C15 YIr2 (Fd-3m) | RPBE | volume of the unit cell (24 atoms): 442.8 Å³
V2GaN (P63/mmc) | DFT-r2SCAN | volume of the unit cell: 93.28 Å³ | number of atoms in the cell: 8
orthorhombic CoOF (Pmmn) | r2SCAN+U+rVV10 | volume of the unit cell (Z = 2): 58.26 Å³ | volume per atom: 9.710 Å³
tetragonal Fe3PdNi12 (P4/mmm) | PET-OMat-S (machine-learned potential) | volume of the unit cell (Z = 1): 180.1 Å³ | volume per atom: 11.25 Å³
trigonal LiAlP2S6 (P-31c) | HSE06+D3 | volume of the unit cell: 370.6 Å³ | number of formula units Z: 2
tetragonal Cs2YCuP2 (P-4m2) | r2SCAN+rVV10 | volume of the unit cell (6 atoms): 172.3 Å³ | volume per atom: 28.72 Å³
tetragonal RbCaInP2 (P-4m2) | PBEsol+D3(BJ) | volume of the unit cell (5 atoms): 158.1 Å³ | volume per atom: 31.62 Å³
cubic TaN | DFT-PBEsol | volume of the unit cell (Z = 4): 83.84 Å³ | volume per atom: 10.48 Å³
monoclinic GeSnSTe (P2_1/m) | PET-OMAD-S (machine-learned potential) | volume of the unit cell (8 atoms): 198.8 Å³ | volume per atom: 24.85 Å³
tetragonal RbTl(HF2)2 (I422) | DFT-r2SCAN | volume of the unit cell (16 atoms): 245.0 Å³ | volume per atom: 15.31 Å³
La4NiSn8 (Pmm2) | DFT-r2SCAN | volume of the unit cell (13 atoms): 366.1 Å³
tetragonal Rh6ZnAgGa4 (I4/mmm) | BEEF-vdW | volume of the unit cell (Z = 2): 348.0 Å³
orthorhombic RbKV2F10 (Pmc2_1) | PBE+U | volume of the unit cell: 462.0 Å³ | number of formula units Z: 2
Ag6AuSn (P-6m2) | DFT-r2SCAN | volume of the unit cell: 144.2 Å³ | number of atoms in the cell: 8
cubic Cs2TcBr6 (Fm-3m) | DFT-r2SCAN | volume of the unit cell: 1230 Å³ | number of atoms in the cell: 36 | volume per atom: 34.18 Å³
trigonal Ga3PAsSb (P3m1) | DFT-PBEsol | volume of the unit cell: 142.0 Å³ | number of formula units Z: 1 | volume per atom: 23.67 Å³
monoclinic Ga7BN8 (Pm) | GFN1-xTB (tight binding) | volume of the unit cell: 188.9 Å³ | number of atoms in the cell: 16 | volume per atom: 11.80 Å³
Cu2SiF8 (C2/m) | r2SCAN+U+rVV10 | volume of the unit cell: 253.7 Å³ | number of formula units Z: 2
trigonal ZrSiC2 (P3m1) | PET-OMat-S+D3(BJ) (machine-learned potential) | volume of the unit cell (Z = 1): 53.01 Å³
tetragonal In4SbPBi2 (I-4) | DFT-PBEsol | volume of the unit cell: 536.0 Å³ | number of atoms in the cell: 16 | volume per atom: 33.50 Å³
tetragonal ScGaTeO6 (P4_2nm) | DFT-r2SCAN | volume of the unit cell: 199.4 Å³ | number of formula units Z: 2
orthorhombic Cs4Ca4AsPSb2 (Fmm2) | DFT-r2SCAN | volume of the unit cell: 1918 Å³ | number of formula units Z: 4 | volume per atom: 39.95 Å³
orthorhombic AgCuAl2 (Pmm2) | PBE+D4 | volume of the unit cell: 58.94 Å³ | number of atoms in the cell: 4
orthorhombic Nb3FeCu (Fmmm) | DFT-r2SCAN | volume of the unit cell (Z = 8): 635.9 Å³